With r2SCAN+rVV10, we obtain for Ti3Cr2Si2C7 (R3m) (remark: another spin order may be lower) a total spin moment of 3.90 μB/formula unit. With r²SCAN, we obtain for MnPd2Sn4 (R-3m) a total spin moment of 0.00 μB/formula unit. Calculations on Na2La7 (P-3m1) with r2SCAN+rVV10 yield a total spin moment of 0.00 μB/formula unit. With r²SCAN, we obtain for MoMnNi2P4 (Pmm2) a total spin moment of 0.00 μB/formula unit. With r²SCAN, we obtain for InTaI6 (R-3) a total spin moment of 0.00 μB/formula unit. With r2SCAN+U, we obtain for Li2CoCl4 (P2/m) a total spin moment of 0.00 μB/formula unit. With r²SCAN, we obtain for Zr2Mo3C5 (Cmcm) a total spin moment of 0.00 μB/formula unit. With HSE, we obtain for BeB2CN4 (Pmmn) a total spin moment of 0.00 μB/formula unit.